First-principles data

According to r2SCAN+U, Sr4Fe3MoO12 (C2/m) has a cell volume (40 atoms) of 494.0 Å³.

According to PBEsol, lithium cadmium borate (No. 2) has a cell volume of 131.4 Å³, a number of atoms in the cell of 12 and a volume per atom of 10.95 Å³.